With r²SCAN, we obtain for Ca3Au2Sn (space group P4/mmm, #123) a plasma frequency of 5.88 eV, a rms Fermi velocity of 8.73 ×10⁵ m/s, a resistivity times mean free path of 13.1 ×10⁻¹⁶ Ω m², a lowest plasma frequency of 4.28 eV, a highest plasma frequency of 6.53 eV and a resistivity times mean free path along best axis of 10.4 ×10⁻¹⁶ Ω m².

With r²SCAN, we obtain for Hf2BiAs (space group P63/mmc, #194) a plasma frequency of 2.40 eV, a rms Fermi velocity of 4.47 ×10⁵ m/s, a resistivity times mean free path of 42.5 ×10⁻¹⁶ Ω m², a lowest plasma frequency of 2.19 eV, a highest plasma frequency of 2.50 eV and a resistivity times mean free path along best axis of 38.7 ×10⁻¹⁶ Ω m².

With r²SCAN+U, we obtain for La4Mn6O19 (space group I23, #197) a plasma frequency of 0.45 eV, a rms Fermi velocity of 0.39 ×10⁵ m/s, a resistivity times mean free path of 105 ×10⁻¹⁶ Ω m² and a spin polarisation of current of 100 %.

With r²SCAN, we obtain for titanium monosilicide (space group Cmcm, #63) a plasma frequency of 3.07 eV, a rms Fermi velocity of 4.24 ×10⁵ m/s, a resistivity times mean free path of 23.2 ×10⁻¹⁶ Ω m², a lowest plasma frequency of 2.94 eV, a highest plasma frequency of 3.25 eV and a resistivity times mean free path along best axis of 21.6 ×10⁻¹⁶ Ω m².

With r²SCAN, we obtain for Y3Rh9B2As (space group P-3m1, #164) a plasma frequency of 2.35 eV, a rms Fermi velocity of 2.30 ×10⁵ m/s, a resistivity times mean free path of 24.0 ×10⁻¹⁶ Ω m², a lowest plasma frequency of 2.17 eV, a highest plasma frequency of 2.43 eV and a resistivity times mean free path along best axis of 22.7 ×10⁻¹⁶ Ω m².

With r²SCAN, we obtain for La2Pt3Al5 (space group Cmc21, #36) a plasma frequency of 2.90 eV, a rms Fermi velocity of 3.33 ×10⁵ m/s, a resistivity times mean free path of 21.7 ×10⁻¹⁶ Ω m², a lowest plasma frequency of 1.49 eV, a highest plasma frequency of 4.30 eV and a resistivity times mean free path along best axis of 10.8 ×10⁻¹⁶ Ω m².

With r²SCAN, we obtain for ZrRh2Cu (space group P4/mmm) a plasma frequency of 4.35 eV, a rms Fermi velocity of 3.90 ×10⁵ m/s, a resistivity times mean free path of 11.6 ×10⁻¹⁶ Ω m², a lowest plasma frequency of 3.75 eV, a highest plasma frequency of 4.61 eV and a resistivity times mean free path along best axis of 9.93 ×10⁻¹⁶ Ω m².

Calculations on TaVSe3 (space group C2/m, #12) with r²SCAN+rVV10 yield a plasma frequency of 0.62 eV, a rms Fermi velocity of 1.36 ×10⁵ m/s, a resistivity times mean free path of 193 ×10⁻¹⁶ Ω m², a lowest plasma frequency of 0.48 eV, a highest plasma frequency of 0.74 eV and a resistivity times mean free path along best axis of 158 ×10⁻¹⁶ Ω m².

With r²SCAN, we obtain for Ba4Sr3Ca2 (space group C2/m, #12) a plasma frequency of 1.51 eV, a rms Fermi velocity of 2.89 ×10⁵ m/s, a resistivity times mean free path of 71.3 ×10⁻¹⁶ Ω m², a lowest plasma frequency of 1.40 eV, a highest plasma frequency of 1.65 eV and a resistivity times mean free path along best axis of 63.6 ×10⁻¹⁶ Ω m².

Calculations on Ca7SnGe2N2 (space group Cmmm, #65) with r²SCAN yield a plasma frequency of 1.93 eV, a rms Fermi velocity of 3.99 ×10⁵ m/s, a resistivity times mean free path of 58.2 ×10⁻¹⁶ Ω m², a lowest plasma frequency of 0.52 eV, a highest plasma frequency of 2.72 eV and a resistivity times mean free path along best axis of 30.7 ×10⁻¹⁶ Ω m².

Calculations on La2Ru2In (space group Immm, #71) with r²SCAN yield a plasma frequency of 3.61 eV, a rms Fermi velocity of 3.80 ×10⁵ m/s, a resistivity times mean free path of 16.1 ×10⁻¹⁶ Ω m², a lowest plasma frequency of 3.07 eV, a highest plasma frequency of 4.15 eV and a resistivity times mean free path along best axis of 13.5 ×10⁻¹⁶ Ω m².

With r²SCAN, we obtain for Ca2Mg3Si4 (space group C2/m, #12) a plasma frequency of 2.24 eV, a rms Fermi velocity of 3.83 ×10⁵ m/s, a resistivity times mean free path of 41.3 ×10⁻¹⁶ Ω m², a lowest plasma frequency of 1.20 eV, a highest plasma frequency of 2.73 eV and a resistivity times mean free path along best axis of 30.2 ×10⁻¹⁶ Ω m².

Calculations on CaAg3Rh4O12 (space group Im-3, #204) with r²SCAN yield a plasma frequency of 1.10 eV, a rms Fermi velocity of 1.34 ×10⁵ m/s, a resistivity times mean free path of 56.6 ×10⁻¹⁶ Ω m² and a spin polarisation of current of -86 %.

Calculations on Ta4FeNi (space group I422, #97) with r²SCAN yield a plasma frequency of 3.24 eV, a rms Fermi velocity of 2.77 ×10⁵ m/s, a resistivity times mean free path of 13.9 ×10⁻¹⁶ Ω m², a lowest plasma frequency of 3.19 eV, a highest plasma frequency of 3.36 eV and a resistivity times mean free path along best axis of 12.4 ×10⁻¹⁶ Ω m².

With r²SCAN, we obtain for Nb3Mn8Si (space group P3m1, #156) a plasma frequency of 1.17 eV, a rms Fermi velocity of 0.94 ×10⁵ m/s, a resistivity times mean free path of 36.7 ×10⁻¹⁶ Ω m², a lowest plasma frequency of 1.16 eV, a highest plasma frequency of 1.19 eV and a resistivity times mean free path along best axis of 34.1 ×10⁻¹⁶ Ω m².

With r²SCAN, we obtain for MgZr4InN2 (space group P-6m2, #187) a plasma frequency of 2.82 eV, a rms Fermi velocity of 3.20 ×10⁵ m/s, a resistivity times mean free path of 21.8 ×10⁻¹⁶ Ω m², a lowest plasma frequency of 2.39 eV, a highest plasma frequency of 3.01 eV and a resistivity times mean free path along best axis of 20.3 ×10⁻¹⁶ Ω m².